aluminum diboride (space group P6/mmm) by DFT (r2SCAN) → rms atomic displacement of aluminum per Cartesian direction at 0 K 0.051 angstrom, rms atomic displacement of boron per Cartesian direction at 0 K 0.054 angstrom
Rb3SbS3 (space group P213) by r2SCAN+rVV10 → Rb phonon band center 73 cm^-1, Sb phonon band center 120 cm^-1, S phonon band center 190 cm^-1
Ta4Pt5Ge5 (space group I-4) by r2SCAN shifted to the HSE06 gap → computed optical absorption onset relative to E_g 0.44 eV, absorption threshold for vertical transitions at α = 10 μm⁻¹ 2.29 eV, direct-transition absorption coefficient α(589 nm) 0.76 per μm, ideal solar cell efficiency η (thickness L = 0.5 μm, direct absorption) 15.6 %
GeIrF6 (space group R-3) by hybrid DFT (HSE06) (remark: doubtful: it relaxed to a cell whose proportions differ from the given one's by over 8%) → computed VBM–CBM gap 0.0 eV
Pb6HgCl12 (space group R-3) by r2SCAN+rVV10 → occupied Cl 3p band centre relative to the VBM -2.70 eV
VRh3 (space group Pm-3m) by phonons alone in r2SCAN, at 300 K → r2SCAN electron mean free path at room temperature, including any spin-orbit correction 10.2 nm, r2SCAN electron-phonon resistivity at room temperature, SOC-corrected where applicable 10.46 μΩ·cm
La3Pt4Al4 (space group Immm) by DFT (r2SCAN) → Al 3p orbital occupancy per atom 2.1, occupied Al 3p band center relative to the Fermi level -3.09 eV
Ba5Gd8Co4O21 (space group I4/m) by r2SCAN+U (remark: has imaginary modes; without LO-TO splitting) → maximum zone-center phonon frequency (no LO-TO splitting) 586 cm^-1
MgNiGa4O8 (space group R3m) by r2SCAN+U → largest on-site spin moment (sphere-integrated) 1.68 μ_B
germanium phosphide (space group R3m), two-dimensional crystal, 1 layer by HSE06+D3(BJ) → surface ionization energy 6.3 eV
BiSb7Te12 (space group C2/m), N on Te's site, site 8j at 0.03 0.38 0.35, in the growth that favours it most by r2SCAN+rVV10 with HSE06 band edges → defect formation energy of the 0 charge state for E_F at the valence band edge 2.82 eV, defect formation energy of the -1 charge state for E_F at the valence band edge 2.82 eV
amorphous Sb-S (43 at.% S, balance Sb) by r2SCAN+rVV10 (remark: a learned potential made the glass; this method failed its lab check; its conductivities tend to be low) → Allen–Feldman (AF) thermal conductivity at room temperature 0.179 W m⁻¹ K⁻¹, thermal diffusivity (300 K) 0.132 mm²/s
Sc6Hf2Zr (space group P-6m2) by DFT (r2SCAN) → magnetic polarization J 0.14 T, spin polarisation at the Fermi level -7 %
CdI2-type titanium ditelluride, +4.5% shear strain between [1-100] and [0001] by r2SCAN+D3(BJ) → electronic density of states near the Fermi level (within about 0.2 eV) 0.427 states/eV per atom, mean magnitude of the group velocity on the Fermi surface 4.005 10⁵ m/s, strain energy 2.538 meV atom⁻¹, τ 0.642 GPa
cubic ZnSe(110)/tetragonal BaSrTi2O6(100) [perovskite (110)] stack by r2SCAN+rVV10 → work of interfacial separation 0.89 J m-2, minimum distance across the interface d_min 2.01 angstrom, potential step due to the interface dipole 1.86 eV
β-silicon nitride, Ta_i center by r2SCAN with HSE06 band edges → charge-state transition level (3+/4+) under the CBM 5.76 eV, charge-state transition level (2+/3+) referenced to the VBM 0.71 eV, charge-state transition level (2+/3+) under the CBM 5.06 eV, charge-state transition level (+/2+) referenced to the VBM 3.12 eV, charge-state transition level (+/2+) under the CBM 2.64 eV
La2Rh4FeNiB2 (space group I4/mmm) by SevenNet-l3i5 (machine-learned potential) → mean atomic volume 15 Å³/atom
IrAt3 (space group C2/m) by r2SCAN+rVV10 → Ir–At nearest-neighbor distance 2.76 angstrom
barium arsenate (space group R-3m), v_As center by hybrid DFT (HSE06) (remark: further charges may be stable) → charge-state transition level (+/2+) referenced to the VBM 1.71 eV, charge-state transition level (+/2+) under the CBM 4.57 eV, charge-state transition level (-/+) referenced to the VBM 3.17 eV, charge-state transition level (-/+) under the CBM 3.11 eV, charge-state transition level (3-/-) referenced to the VBM 3.75 eV, charge-state transition level (3-/-) under the CBM 2.53 eV
BaAg2GeTeS3 (space group P1) by r2SCAN+rVV10 shifted to the HSE06 gap → n(0) 2.59, high-frequency dielectric constant 6.69, n(589 nm) 2.83, birefringence in the long-wavelength limit 0.194, birefringence Δn at 589 nm 0.307, absorption threshold for vertical transitions at α = 1 μm⁻¹ 2.33 eV
tetraindium triselenide (100) surface (space group Pnnm), In-terminated, with In and InSe beneath by r2SCAN+rVV10 → out-of-plane displacement of outer indium atoms (positive away from the slab centre) -0.85 angstrom
Ca4Ni4Ga (space group C2/m) by DFT (r2SCAN) → shortest Ni–Ni distance 2.30 angstrom, Ni–Ga nearest-neighbor distance 2.43 angstrom, Ca–Ni nearest-neighbor distance 2.84 angstrom
C12H8CuI2N2O4 (space group P21/c) by r2SCAN+rVV10 → elastic constant C46 -12.6 GPa
In2P2O7 (space group P21/c) by DFT (r2SCAN) → O 2p orbital occupancy per atom 5.0, occupied O 2p band centre relative to the VBM -3.68 eV